Simulation summary

r²SCAN+rVV10 run on orthorhombic IrIn5 (space group Pmma) finished: rigidity modulus = 28.4 GPa, E = 76 GPa
r2SCAN run on KLaNi4As4 (space group P4/mmm) finished: rigidity modulus = 29 GPa, E = 75 GPa
r2SCAN run on tetragonal TiNi5Al2 (space group I4/mmm) finished: rigidity modulus = 85.2 GPa, E = 223 GPa, Poisson's ratio ν = 0.31, ρ = 7.07 g cm⁻³, hydrostatic bulk modulus = 192 GPa, universal anisotropy index (5G_V/GR + KV/KR − 6) = 2.4
r2SCAN run on tetragonal V4WMn5 (space group P4/mmm) finished: rigidity modulus = 79.8 GPa, E = 191 GPa, Poisson's ratio ν = 0.20, ρ = 8.30 g cm⁻³, hydrostatic bulk modulus = 104 GPa, universal anisotropy index (5G_V/GR + KV/KR − 6) = 0.09
r2SCAN run on ScMnFe5InSn5 (space group Cmmm) finished: rigidity modulus = 65 GPa, E = 162 GPa
r2SCAN run on Ni5Pd (space group Pmmn) finished: rigidity modulus = 91.9 GPa, E = 240 GPa, Poisson's ratio ν = 0.31, ρ = 9.75 g cm⁻³, hydrostatic bulk modulus = 208 GPa, universal anisotropy index (5G_V/GR + KV/KR − 6) = 0.64
r²SCAN+rVV10 run on Ag3BiSe4 (space group I-42m) finished: rigidity modulus = 8.2 GPa, E = 23.3 GPa, Poisson's ratio ν = 0.43, ρ = 6.34 g cm⁻³, hydrostatic bulk modulus = 52.5 GPa, universal anisotropy index (5G_V/GR + KV/KR − 6) = 1.6
r2SCAN run on tetragonal PtAuSn4 (space group P4/mmm) finished: rigidity modulus = 11.6 GPa, E = 33.2 GPa, Poisson's ratio ν = 0.44, ρ = 9.99 g cm⁻³, hydrostatic bulk modulus = 86.7 GPa, universal anisotropy index (5G_V/GR + KV/KR − 6) = 2.1